DFT results

compound	symmetry	case	functional	remark	result	experimental value
Nb2CAs MAX phase	No. 194	-	r2SCAN+rVV10	-	density 7.93 g/cm³; energy above competing phases -7 meV/atom; cohesive energy 6.86 eV/atom; states at Fermi level 0.33 per eV per atom	density = 8.025 g/cm³ (theoretical density from lattice parameters)
CsGd2CuTeS3	No. 63	-	r2SCAN+rVV10	-	distance to the next valence band of its spin 0.00 eV	-
BiFeIrO6	No. 163	-	r2SCAN+U	-	site moments (Ir) 0.44 μB	-
CaTi4O9	P4/n	at 300 K	r2SCAN	-	lattice thermal conductivity 5.5 W/(m K); isotopically pure lattice thermal conductivity 5.5 W/(m K); lattice thermal conductivity in 100 nm grains 4.2 W/(m K); lattice thermal diffusivity 2.2 mm²/s; isochoric heat capacity 2.50 MJ/(m³ K); heat capacity weighted anharmonic linewidth percent of frequency 1.5	-
cadmium hydroxyfluoride	No. 19	-	r2SCAN shifted to the HSE06 gap	-	onset of direct absorption at 1 per μm 4.61 eV; computed onset above band gap 0.81 eV; onset of direct absorption at 10 per μm 5.72 eV; direct absorption at 589 nm 0.00 per μm; efficiency of an ideal solar cell 0.5 μm thick by direct absorption 0.0 %	-
NaBa4Sb3O12	No. 229	point defect F_{O}, Wyckoff 12e, fractional coordinates (0.27, 0, 0), defect formation energy minimized over allowed chemical potentials	r2SCAN with HSE06 band edges	-	formation energy with Fermi level in mid gap -0.27 eV	-
Pt2Al	No. 62	-	EAM (force field)	doubtful: it relaxed to a cell whose proportions differ from the given one's by over 8%	shear modulus (Hill average) 58.37 GPa; Young's modulus (Hill average) 161.3 GPa; Poisson's ratio (Hill average) 0.382; longitudinal speed of sound in a polycrystal 4.454 km/s; transverse speed of sound in a polycrystal 1.949 km/s; elastic Debye temperature 265.5 K	-
AgCO3	C2/c	at 300 K	r2SCAN	-	median speed (heat carriers along the worst direction) 1.2 km/s; median lifetime (heat carriers along the worst direction) 6.7 ps	-
VCl3	R-3	-	revPBE+D3	-	magnetic moment 0.50 μB per atom	-
In2S3	Cm	-	r2SCAN+rVV10	has imaginary modes	most imaginary phonon frequency -18 cm-1; highest phonon frequency 334 cm-1; highest longitudinal phonon frequency at gamma 330 cm-1	-
Na2PtH6	No. 225	point defect v_{H}, at the chemical potentials of the host's decomposition phases	r2SCAN with HSE06 band edges	-	formation energy with Fermi level in mid gap 0.95 eV	-
Sc2Ir5InB2	No. 127	-	r2SCAN	-	colour CIELAB (L*) 77; colour CIELAB (a*) -3; colour CIELAB (b*) 5; colour CIELAB (C*) 5	-
Mg4CdSnS6	No. 10	-	optB86b-vdW	-	computed band gap 0.50 eV	-
CrCo5	C2/m	(100) surface, 7.3 Å film	PBEsol	doubtful	density of states within about 0.2 eV of the Fermi level 1.344 states/eV per atom; spin polarisation near the Fermi level -46.79 %; largest spin moment on one atom 1.447 μB	-
Cu2(NO3)4·5H2O	No. 15	-	r2SCAN+rVV10	-	gap slope with pressure -13.9 meV/GPa; computed gap slope with log volume 0.34 eV; computed least direct gap slope with log volume 0.34 eV; log moment slope with log volume 0.01; hydrostatic bulk modulus 24.7 GPa	-
ordered GaAs0.25P0.75	No. 215	(100) surface	r2SCAN	-	surface energy 1.15 J/m²	-
P-43n Ag3PO4 (100) with a Fm-3m Al (100) overlayer	-	-	r2SCAN+rVV10	this method failed a lab check: work of separation	work of separation 2.36 J/m²	-
Ba2CoReO6	No. 225	point defect Cd_{Co}, 1 out of 4	r2SCAN+rVV10	not the ground state	net spin moment of the cell 5 μB; largest spin moment on one atom 2.432 μB	-
orthorhombic-I ZrO2	Pbca	F on O's site, site 8c at 0.13 0.71 0.37, in the growth that favours it most	r2SCAN with HSE06 band edges	further charges may be stable	formation energy with Fermi level at valence band top (charge +1) -4.41 eV	-
R-3c Al2O3 (0001) with a R-3m CaGa2As2 (10-14) overlayer	-	-	r2SCAN+rVV10	-	work of separation 1.33 J/m²; shortest distance across 2.31 Å; interface dipole 1.11 eV	-
magnesium indium telluride	No. 111	-	r2SCAN and r2SCAN+rVV10	signs depend on the cell's orientation	Pockels coefficient (r41) -5.46 pm/V; Pockels coefficient (r63) -4.61 pm/V	-
ZrRh3Ge2	No. 194	point defect He_{i}	r2SCAN	-	binding energy of one added He atom -2.79 eV; volume that one added He atom takes up 6.0 Å³; change of the cell's net moment with one He atom added 0.00 μB	-
ordered Ba0.125Sr0.375Ca0.5	No. 31	-	r2SCAN	-	volume 50.9 Å³ per atom	-
magnesium selenide	No. 160	-	r2SCAN	-	static dielectric constant 6.7	-